Simulation summary

We ran DFT-PBEsol on NiW (space group R-3m) and found that its volume of the conventional unit cell (hexagonal axes) is 80.12 Å³, its number of atoms in the cell is 6 and its volume per atom is 13.35 Å³.